Eliashberg theory (on r2SCAN's linear response, with PBEsol's spin-orbit correction) run on rock-salt HfN [Fm-3m], spin-orbit: if heavy finished: coherence length without defects in r2SCAN, with any correction for spin-orbit coupling = 55 nm, spread of the superconducting gap over the Fermi surface in r2SCAN, with any correction for spin-orbit coupling = 49 %, product of λ and the phonons' mean square energy in r2SCAN, with any correction for spin-orbit coupling = 1195 meV²